Calculated properties

According to DFT-r2SCAN, Y2CoAl4Si2 (space group I4/mmm) has an energy above hull of 0.0 meV/atom, a cohesive energy of 4.71 eV/atom, a states at Fermi level of 0.22 per eV per atom, an unenhanced Sommerfeld coefficient of 4.68 mJ/(mol K²) and a density of 4.13 g/cm³.
At the DFT-r2SCAN level, Cu2Al3 in which nickel replaces 2 of 8 copper atoms shows a volume change on forming from the elements of 1.55 %, a heat of formation of -0.330 eV/atom and an energy above competing phases of -0.021 eV/atom.
At the DFT-r2SCAN level, YCuIn (space group P63/mmc) shows an energy above hull of 56 meV/atom, a cohesive energy of 3.91 eV/atom, a states at Fermi level of 0.49 per eV per atom, an unenhanced Sommerfeld coefficient of 3.45 mJ/(mol K²) and a density of 6.86 g/cm³.
According to DFT-r2SCAN, Cu5Sn4 in which antimony replaces 6 of 12 tin atoms has a volume change on forming from the elements of -8.20 %, a heat of formation of 0.0234 eV/atom and an energy above competing phases of 0.0464 eV/atom.
According to PBEsol+DMFT, NiPd3Au2Zn2 (space group Fmmm) has an electronic heat capacity coefficient γ of 25.936 mJ/(mol K²).
According to DFT-r2SCAN, La11Cu4Al9 (space group Cmmm) has an energy above hull of 48 meV/atom, a cohesive energy of 4.15 eV/atom, a states at Fermi level of 0.60 per eV per atom, an unenhanced Sommerfeld coefficient of 33.6 mJ/(mol K²) and a density of 5.52 g/cm³.
At the PBEsol+DMFT level, Cr2NbWN4 (space group P3m1) shows an electronic heat capacity coefficient γ of 9.848 mJ/(mol K²).
According to PBEsol+DMFT, Ni6Zn2C (space group Fm-3m) has an electronic heat capacity coefficient γ of 3.357 mJ/(mol K²).
According to DFT-r2SCAN, V2Mo3Cr (space group Cmmm) has an energy above hull of 74 meV/atom, a cohesive energy of 4.99 eV/atom, a states at Fermi level of 0.52 per eV per atom, an unenhanced Sommerfeld coefficient of 7.32 mJ/(mol K²) and a density of 8.70 g/cm³.
At the DFT-r2SCAN level, Ti8N5 (space group P-4m2) shows an energy above hull of 44 meV/atom, a cohesive energy of 6.31 eV/atom, a states at Fermi level of 0.49 per eV per atom, an unenhanced Sommerfeld coefficient of 15.2 mJ/(mol K²) and a density of 5.02 g/cm³.
At the DFT-r2SCAN level, Ta5GaGe2 (space group I4/mcm) shows an energy above hull of 0.0 meV/atom, a cohesive energy of 6.72 eV/atom, a states at Fermi level of 0.17 per eV per atom, an unenhanced Sommerfeld coefficient of 3.12 mJ/(mol K²), a density of 14.02 g/cm³ and a formation energy with spin-orbit coupling of -0.436 eV/atom.
According to r2SCAN+U, BaCr(AsO4)2 (space group C2/m) has an isochoric heat capacity (50 K) of 42 J/(mol K), an isochoric heat capacity (100 K) of 97 J/(mol K), an isochoric heat capacity (200 K) of 174 J/(mol K), an isochoric heat capacity (298 K) of 217 J/(mol K), an isochoric heat capacity (600 K) of 271 J/(mol K) and an isochoric heat capacity (1000 K) of 288 J/(mol K).